DFT results

| Compound | Space group | Case | Theory | Result | lab value |
|---|---|---|---|---|---|
| triclinic MgV₂O₄ | P1, No. 1 | - | r²SCAN+U | effective DOS Nv (T = 300 K) 4e+20 cm^-3; energy separation to the next valence band of the same spin 0.08 eV; ΔE to VB top of opposite spin 0.08 eV | - |
| rock-salt BaSe | - | - | BLYP | incompressibility 32 GPa | bulk modulus 36 GPa (NaCl type, mean cation polyhedral modulus, equals crystal's by symmetry) |
| cubic Zn₄P₆N₁₂Te (1 0 0) | I4̄3m, No. 217 | outermost layer half a layer of P, subsurface 2 Zn, from the bulk band edges | r²SCAN | surface ionization potential (IP) 6.5 eV | - |
| trigonal Sr₉Ga₂₀O₃₄Cl₁₀ | P3̄, No. 147 | - | r²SCANh | cell volume per atom 15 Å3/atom | - |
| monoclinic CuMg(SeO₄)₂ | P2₁/c, No. 14 | - | r²SCAN+U | average atomic basin volume of copper from Bader analysis 10.2 Å3; average atomic basin volume of magnesium from Bader analysis 4.7 Å3; average atomic basin volume of selenium from Bader analysis 8.0 Å3; average atomic basin volume of oxygen from Bader analysis 14.9 Å3 | - |
| MgZr2Al | P4/mmm | - | r²SCAN | maximum ρλ over the transport axes 41.1 ×10⁻¹⁶ Ω m² | - |
| rhombohedral Ag₃SF | R3, No. 146 | - | r²SCAN | linear pressure coefficient of Eg 29.6 meV/GPa; computed V(dE_g/dV) -1.45 eV; computed slope of the minimum direct gap vs. ln(V/V0) -1.74 eV; bulk modulus (K) 49.0 GPa | - |
| orthorhombic La₂Pt₅Zn₅ | Pmmm, No. 47 | Pt-site Co (Co_Pt) (next to 6 Zn), sublattice concentration 1/10 | HSE12s | DOS within ~0.4 eV of EF 0.399 states/eV per atom | - |
| trigonal Hf₂ZrNbS₈ | P3m1, No. 156 | -0.8% uniaxial strain parallel to [11̄00] | rev-vdW-DF2 | DOS within ~0.4 eV of EF 0.237 states/eV per atom; E_strain 0.619 meV per atom; uniaxial stress (tension positive) -1.090 GPa | - |
| orthorhombic SbSeBr (3 0 1) | Pnma, No. 62 | - | r²SCAN+D4 | E_surf 0.2 J/m^2 | - |
| LiBaNpTe3 | Cmcm | - | r²SCAN+rVV10 | Ba 5p electron count per atom (filled states) 6.0; Ba 5p-band center vs. VBM (occupied states) -13.62 eV; Np 6d electron count per atom (filled states) 2.0; Np 5f electron count per atom (filled states) 4.2; Np 5f-band center vs. VBM (occupied states) -0.58 eV; Te 5s electron count per atom (filled states) 1.7 | - |
| monoclinic Cs₅BrF₄ | C2/m, No. 12 | - | r²SCAN+rVV10 | average atomic basin volume of cesium from Bader analysis 36.4 Å3; average atomic basin volume of bromine from Bader analysis 43.5 Å3; average atomic basin volume of fluorine from Bader analysis 18.7 Å3 | - |